Computed values

| Compound | Symmetry | Method | Curie temperature [K] | Magnetic transition temperature (MFA) [K] | Spin-wave bandwidth [meV] |
|---|---|---|---|---|---|
| VCo2Rh | P4/mmm | r²SCAN | 1110 | 1390 | 772 |